Computed values

rev-vdW-DF2 predicts that rhombohedral Li$_{2}$MgF$_{4}$ (R$\bar{3}$m) has a magnetic moment of 0.00 μB/formula unit. DFT (r2SCAN) gives tetragonal Pa$_{2}$USb$_{2}$N$_{3}$ (P4/nmm) (remark: the magnetic order is undecided) a magnetic moment of 2.92 μB/formula unit. r2SCAN+rVV10 predicts that tetragonal TlF (thallium(I) fluoride) (P4/nmm) has a total magnetic moment of 0.00 μB per formula unit. DFT (r2SCAN) predicts that D019 Fe$_{3}$Sn has a M$_{tot}$ per f.u. of 7.99 μB.